DFT results

WZn6 (space group Fm-3m, #225) | optB88-vdW | atomic volume 16.0 Å^3/atom
Au3AgZn4 (space group R-3m, #166), at 10 GPa | r²SCAN | atomic volume 14.6 Å^3/atom
CdHg3Zn2Se6 (space group Cm, #8) | r²SCAN | atomic volume 27.1 Å^3/atom
VZnC (space group P4/mmm, #123) | r²SCAN | atomic volume 11.4 Å^3/atom
LiCrP2S7 (space group C2) | r²SCAN+rVV10 | atomic volume 25.2 Å^3/atom
W3Fe3C (space group Fd-3m) | r²SCAN | atomic volume 12.5 Å^3/atom
BaIrZnIn (space group R3m, #160) | r²SCAN | atomic volume 26.1 Å^3/atom
Mo2CuRuNi2Ga2 (space group C222) | r²SCAN | atomic volume 13.2 Å^3/atom
Co3B2 (space group Cmc21, #36) | r²SCAN | atomic volume 8.4 Å^3/atom
Tl2ZrW3O12 (space group R-3m) | r²SCAN | atomic volume 15.8 Å^3/atom
MnRh8Pt2 (space group C2/m) | r²SCAN | atomic volume 14.0 Å^3/atom
Zn4SSe3 (space group P-43m, #215), at 6 GPa | LDA | atomic volume 19.3 Å^3/atom